DFT results

Within PET-OMat-S+D3(BJ) (machine-learned potential), Hg6TeS5 (space group P31m) is found to have a G_Hill of 11.70 GPa, a Hill-averaged Young's modulus of 32.64 GPa, a second-order elastic constant C11 of 68.56 GPa, a second-order elastic constant C12 of 44.71 GPa, a second-order elastic constant C13 of 38.77 GPa and a second-order elastic constant C33 of 82.57 GPa.